[r2SCAN+rVV10] V2MoO8 (Cmm2): density = 3.82 g/cm³, energy above competing phases = 48 meV/atom, cohesive energy = 5.82 eV/atom
[PBEsol] Co2CuAl3 (P3m1): lattice constant a = 2.666 Å, lattice constant c = 12.74 Å, density = 5.559 g/cm³, mean distance to the nearest neighbour = 2.508 Å
[r2SCAN] Y3C2 (R-3m): magnetic moment = 0.00 μB per atom
[r2SCAN+rVV10] C6H6BrNO2 (P2_1/c): field gradient Vzz (N) = 1.66 ×10²¹ V/m², field gradient's asymmetry (N) = 0.41, quadrupole coupling size (N) = 0.819 MHz, highest NQR line (N) = 0.697 MHz, field gradient Vzz (Br) = -7.23 ×10²¹ V/m², field gradient's asymmetry (Br) = 0.39